r²SCAN+rVV10 predicts that trigonal CsGeVO4 (P3m1, No. 156) has a unit cell volume of 139.2 Å³ and a number of formula units Z of 1.

Stillinger-Weber (force field) gives CdZn3S2Se2 (P3m1) a unit cell volume (8 atoms) of 178.9 Å³.

SevenNet-l3i5+D3(BJ) (machine-learned potential) predicts that monoclinic AlSeF (C2/m, No. 12) has a unit cell volume of 214.4 Å³ and a number of atoms in the cell of 12.

PET-OMat-S (machine-learned potential) predicts that tetragonal Sc4AgAl3 (I4/mmm, No. 139) (remark: doubtful: it relaxed to a cell whose proportions differ from the given one's by over 8%) has a unit cell volume of 316.4 Å³ and a number of atoms in the cell of 16.